Calculated properties

monoclinic Ca2Pd2Al in C2/c; r2SCAN meta-GGA; V/N 21.7 Å³/atom
tetragonal AgCd2AlSe4 in I-42m, temp. 300 K; r2SCAN+rVV10; upper cut-off frequency enclosing 50% of the integrated spectral thermal conductivity κ(ω) 20 cm^-1; upper cut-off frequency enclosing 90% of the integrated spectral thermal conductivity κ(ω) 62 cm^-1
OsO2 in P42/mnm; HSE06+D3; E_f -0.86 eV per atom [lab value: formation enthalpy -294.55 kJ/mol (298 K)]
ZrO2(101) (tetragonal zirconia structure)–Pd(111) interface; r2SCAN+rVV10; equilibrium interfacial distance d0 2.00 Å